Mg2IrSi2 (space group P4/mbm, no. 127), neutral Mg-site vacancy, 40-site supercell, all Δμ = 0 relative to the elemental phases / PET-OMAD-S (machine-learned potential) / defect formation enthalpy ΔH_f: 1.36 eV
TiPt2SSe5 (space group P3m1, no. 156), neutral Pt-site vacancy (next to 6 Se), 36-site supercell, all Δμ = 0 relative to the elemental phases / r²SCAN+D3(BJ) / defect formation enthalpy ΔH_f: 3.52 eV